First-principles data

Crystal & Symmetry & Functional & Volume of the unit cell (4 atoms) [Å³] & Volume per atom [Å³] \\
\hline
Fe$_3$Ge & No. 221 & LDA & 44.30 & 11.07 \\